r2SCAN shifted to the HSE06 gap run on Li10N3At (space group P-6m2) finished: refractive index at 589 nm (across c) = 2.44, refractive index at 589 nm (along c) = 2.40
r2SCAN+rVV10 shifted to the HSE06 gap run on RbUH2Br8 (space group P-1, triclinic) finished: refractive index at 589 nm (at 31° from a) = 1.86, refractive index at 589 nm (at 36° from b) = 1.88, refractive index at 589 nm (at 35° from c) = 1.92
r2SCAN+rVV10 shifted to the HSE06 gap run on LiTl2PSe4 (space group I-4, tetragonal) finished: refractive index at 589 nm (across c) = 3.01, refractive index at 589 nm (along c) = 2.90
r2SCAN shifted to the HSE06 gap + SOC run on Sr2AgBiS4 (space group P2/m, monoclinic) finished: refractive index at 589 nm (at 43° from a) = 2.85, refractive index at 589 nm (along b) = 3.00, refractive index at 589 nm (at 23° from c) = 3.17
r2SCAN shifted to the HSE06 gap run on Li2YNpF8 (space group I-4, tetragonal) finished: refractive index at 589 nm (across c) = 1.52, refractive index at 589 nm (along c) = 1.54
r2SCAN+rVV10 shifted to the HSE06 gap run on Ba3Sn2S7 (space group P21/c, monoclinic) finished: refractive index at 589 nm (at 7° from c) = 2.33, refractive index at 589 nm (along b) = 2.34, refractive index at 589 nm (nearly perpendicular to the bc plane) = 2.38
r2SCAN shifted to the HSE06 gap run on Na3Mn2InS6 (space group P-1, triclinic) finished: refractive index at 589 nm (at 56° from c) = 2.21, refractive index at 589 nm (at 43° from c) = 2.81, refractive index at 589 nm (at 32° from a) = 3.24
r2SCAN+rVV10 shifted to the HSE06 gap run on DyUSe4 (space group C2/m, monoclinic) finished: refractive index at 589 nm (at 4° from a) = 2.96, refractive index at 589 nm (along b) = 3.48, refractive index at 589 nm (nearly perpendicular to the ab plane) = 3.72
r2SCAN shifted to the HSE06 gap run on Li4HoEr3S8 (space group R-3m, rhombohedral) finished: refractive index at 589 nm (across c) = 2.48, refractive index at 589 nm (along c) = 2.36
r2SCAN+rVV10 shifted to the HSE06 gap run on K2ZrBr4Cl2 (space group C2/m) finished: refractive index at 589 nm (at 26° from a) = 1.89, refractive index at 589 nm (at 12° from c) = 1.95, refractive index at 589 nm (along b) = 1.96
r2SCAN shifted to the HSE06 gap + SOC run on RbLiZnPo2 (space group I-4m2) finished: refractive index at 589 nm (across c) = 3.22, refractive index at 589 nm (along c) = 2.94
r2SCAN shifted to the HSE06 gap run on LiLa2HO3 (space group Immm, orthorhombic) finished: refractive index at 589 nm (along a) = 2.19, refractive index at 589 nm (along b) = 2.14, refractive index at 589 nm (along c) = 2.26
r2SCAN+rVV10 shifted to the HSE06 gap run on C3H15Cl3MnNO3P (space group P21, monoclinic) finished: refractive index at 589 nm (along b) = 1.64, refractive index at 589 nm (at 18° from c) = 1.64, refractive index at 589 nm (at 27° from a) = 1.65
r2SCAN shifted to the HSE06 gap run on NaBi2IrO6 (space group P21/c) finished: refractive index at 589 nm (at 61° from a) = 2.17, refractive index at 589 nm (along b) = 2.11, refractive index at 589 nm (at 26° from c) = 2.52
r2SCAN shifted to the HSE06 gap run on CaZn(AsO4)F (space group C2/c, monoclinic) finished: refractive index at 589 nm (nearly perpendicular to the bc plane) = 1.73, refractive index at 589 nm (at 10° from c) = 1.73, refractive index at 589 nm (along b) = 1.76
r2SCAN shifted to the HSE06 gap run on LaScGe2O7 (space group C2) finished: refractive index at 589 nm (at 12° from c) = 1.82, refractive index at 589 nm (along b) = 1.86, refractive index at 589 nm (at 22° from a) = 1.88